formula & space group & case & functional & result \\
\hline
TaNbO4 & Cmmm & P = 3 GPa & DFT-PBEsol & largest O–ligand distance in the first coordination shell 2.062 angstrom; relative change in volume ΔV/V0 -1.114 % \\
NbOS & Cmmm & P = 6 GPa & DFT-PBE & largest O–ligand distance in the first coordination shell 2.077 angstrom; relative change in volume ΔV/V0 -3.477 % \\
theta-aluminum(III) oxide & - & ε_[010] = -1.6%, uniaxial & DFT (LDA) & largest O–ligand distance in the first coordination shell 1.965 angstrom; average transverse strain 0.366 % \\